Computed values

compound & symmetry & case & theory & result \\
\hline
pseudowollastonite-type strontium germanate & C2/c, #15 & electrons as charge carriers & r²SCAN + spin-orbit coupling & absolute Seebeck coefficient S(T = 300 K) at doping level N = 1e+18 cm⁻³ -391 μV/K; absolute Seebeck coefficient S(T = 300 K) at doping level N = 1e+19 cm⁻³ -201 μV/K; absolute Seebeck coefficient S(T = 300 K) at doping level N = 1e+20 cm⁻³ -62 μV/K \\
BaSrF & P4/nmm & - & r2SCAN meta-GGA & density 3.33 g/cm^3; decomposition energy ΔE$_{d}$ (compound minus competing phases) 65 meV per atom; energy of cohesion 3.63 eV/atom; DOS(E$_{F}$) 0.69 per eV per atom \\